Crystal; Symmetry; System; Functional; Result
Ga4Rh2Sr3; C2/m; -; DFT (r2SCAN); "unscreened Drude ħω_p 2.78 eV; lowest bare plasma energy over all polarisations 1.56 eV; lowest bulk plasmon energy 11.81 eV; negative of the ratio of the real to the imaginary part of the permittivity at 633 nm 0.25; total solar absorptance of an opaque surface 43 %; visible light transmission (VLT) through a 10 nm film 32 %"
Zn2MgS2Se; I-4m2; shear strain of +1.5% between the [110] and [001] directions; DFT (PBEsol); calculated band gap 1.92 eV